DFT results

WRu (space group P4/mmm, No. 123) / r²SCAN / G: 129 GPa / Young's modulus E: 341 GPa
AgCu2NbSe4 (space group P-42m), Cu on Ag's site, in the growth that favours it most / r2SCAN+rVV10 with HSE06 band edges / formation energy ΔEf with the Fermi level at the center of the bandgap: 0.12 eV